Computed values

At the r2SCAN+rVV10 level, Pt4CdS5 in #119 shows a conventional cell volume (20 atoms) of 390.8 Å³.
At the PBEsol level, ZrTi5AlP2 in Amm2 shows a cell volume V of 285.9 Å³, a number of formula units Z of 2 and a volume per atom of 15.88 Å³.
According to vdW-DF2, Ag2SO2 in Fdd2 (remark: doubtful: it relaxed to a cell whose proportions differ from the given one's by over 8%) has a volume of the conventional unit cell of 659.9 Å³ and a number of formula units Z of 8.
According to r2SCAN, Zn2HgMgSe4 in #156 has a cell volume V of 201.8 Å³, a number of atoms in the cell of 8 and a volume per atom of 25.22 Å³.
According to LDA, BaCuTeF in P4/nmm has a cell volume V (Z = 2) of 170.7 Å³.
At the HSE06 level, vacancy-ordered double perovskite rubidium hexabromotellurate(IV) shows a conventional cell volume (Z = 4) of 1331 Å³ and a volume per atom of 36.98 Å³.
According to r2SCAN+rVV10, Bi2Pb5O4F8 in #139 has a volume of the conventional unit cell (38 atoms) of 641.8 Å³ and a volume per atom of 16.89 Å³.
At the WC level, Ti in Fm-3m shows a volume of the conventional unit cell (4 atoms) of 66.95 Å³ and a volume per atom of 16.74 Å³.